{"formula": "rhombohedral Ba7Rh(BO3)6", "sg": "R-3", "xc": "DFT-r2SCAN", "effective density of states in the valence band at 300 K [per cm³]": 5.8e+20, "valence-band separation E_v1 − E_v2 within the VBM spin channel [eV]": 0.16, "absolute VBM↑–VBM↓ separation [eV]": 0.16}
{"formula": "monoclinic CuPuSnS3", "sg": "P2_1/m", "xc": "DFT-r2SCAN", "effective density of states in the valence band at 300 K [per cm³]": 7.9e+19, "valence-band separation E_v1 − E_v2 within the VBM spin channel [eV]": 0.00, "absolute VBM↑–VBM↓ separation [eV]": 0.61}
{"formula": "monoclinic CsKNpS3", "sg": "C2/c", "xc": "r²SCAN+rVV10", "effective density of states in the valence band at 300 K [per cm³]": 2.4e+20, "valence-band separation E_v1 − E_v2 within the VBM spin channel [eV]": 0.00, "absolute VBM↑–VBM↓ separation [eV]": 0.69}
{"formula": "monoclinic LiBaNiF6", "sg": "Cc", "xc": "r²SCAN+U", "effective density of states in the valence band at 300 K [per cm³]": 5.7e+20, "valence-band separation E_v1 − E_v2 within the VBM spin channel [eV]": 0.00, "absolute VBM↑–VBM↓ separation [eV]": 0.83}
{"formula": "monoclinic Ba2MnCrO6", "sg": "C2/m", "xc": "r²SCAN+U", "effective density of states in the valence band at 300 K [per cm³]": 2.7e+20, "valence-band separation E_v1 − E_v2 within the VBM spin channel [eV]": 0.04, "absolute VBM↑–VBM↓ separation [eV]": 0.61}
{"formula": "KGdP2O7", "sg": "C2", "xc": "DFT-r2SCAN", "effective density of states in the valence band at 300 K [per cm³]": 4.8e+20, "valence-band separation E_v1 − E_v2 within the VBM spin channel [eV]": 0.06, "absolute VBM↑–VBM↓ separation [eV]": 0.08}
{"formula": "monoclinic Tl2Ca2PuO6", "sg": "C2/m", "xc": "DFT-r2SCAN", "effective density of states in the valence band at 300 K [per cm³]": 1.1e+20, "valence-band separation E_v1 − E_v2 within the VBM spin channel [eV]": 0.68, "absolute VBM↑–VBM↓ separation [eV]": 0.78}
{"formula": "trigonal ScCrNbO6", "sg": "P-31c", "xc": "r²SCAN+U", "effective density of states in the valence band at 300 K [per cm³]": 8.2e+20, "valence-band separation E_v1 − E_v2 within the VBM spin channel [eV]": 0.00, "absolute VBM↑–VBM↓ separation [eV]": 0.71}
{"formula": "K2PuAs2O6", "sg": "C2/m", "xc": "DFT-r2SCAN", "effective density of states in the valence band at 300 K [per cm³]": 4.9e+20, "valence-band separation E_v1 − E_v2 within the VBM spin channel [eV]": 0.00, "absolute VBM↑–VBM↓ separation [eV]": 0.70}
{"formula": "Tl4CaPu3O12", "sg": "Im-3m", "xc": "DFT-r2SCAN", "effective density of states in the valence band at 300 K [per cm³]": 4.1e+19, "valence-band separation E_v1 − E_v2 within the VBM spin channel [eV]": 0.22, "absolute VBM↑–VBM↓ separation [eV]": 0.78}
{"formula": "orthorhombic Cs2PaS3", "sg": "Cmcm", "xc": "r²SCAN+rVV10", "effective density of states in the valence band at 300 K [per cm³]": 9.2e+20, "valence-band separation E_v1 − E_v2 within the VBM spin channel [eV]": 0.00, "absolute VBM↑–VBM↓ separation [eV]": 2.10}
{"formula": "tetragonal LiCmCl4", "sg": "I4_1/a", "xc": "DFT-r2SCAN", "effective density of states in the valence band at 300 K [per cm³]": 2.6e+20, "valence-band separation E_v1 − E_v2 within the VBM spin channel [eV]": 0.00, "absolute VBM↑–VBM↓ separation [eV]": 0.15}
{"formula": "monoclinic NpH2Cl8", "sg": "C2/m", "xc": "r²SCAN+rVV10", "effective density of states in the valence band at 300 K [per cm³]": 1.9e+20, "valence-band separation E_v1 − E_v2 within the VBM spin channel [eV]": 0.07, "absolute VBM↑–VBM↓ separation [eV]": 0.02}
{"formula": "tetragonal Cs2RhBr4F2", "sg": "I4/mmm", "xc": "r²SCAN+rVV10", "effective density of states in the valence band at 300 K [per cm³]": 8.7e+19, "valence-band separation E_v1 − E_v2 within the VBM spin channel [eV]": 0.02, "absolute VBM↑–VBM↓ separation [eV]": 0.01}
{"formula": "rhombohedral UNpCl6", "sg": "R-3", "xc": "r²SCAN+U", "effective density of states in the valence band at 300 K [per cm³]": 2.9e+21, "valence-band separation E_v1 − E_v2 within the VBM spin channel [eV]": 0.00}
{"formula": "triclinic C16H28CuN2O10S4", "sg": "P-1", "xc": "r²SCAN+rVV10", "effective density of states in the valence band at 300 K [per cm³]": 5.4e+20, "valence-band separation E_v1 − E_v2 within the VBM spin channel [eV]": 1.62, "absolute VBM↑–VBM↓ separation [eV]": 1.53}